Calculated properties

At the r2SCAN meta-GGA level, the La-Ni-Sn compound LaNiSn [C2/m, monoclinic] shows a La 5d orbital occupancy per atom of 2.2, a lanthanum 5d band centre (filled states only, Fermi level at zero) of -2.41 eV, a La 4f orbital occupancy per atom of 0.2, a lanthanum 4f band centre (filled states only, Fermi level at zero) of -1.69 eV, a Ni 3d orbital occupancy per atom of 8.9 and a nickel 3d band centre (filled states only, Fermi level at zero) of -2.01 eV. At the r2SCAN meta-GGA level, the Ag-Au-Zn compound Ag3Au2Zn [Cmmm, orthorhombic] shows a DOS(EF) (with SOC) of 0.27 per eV per atom.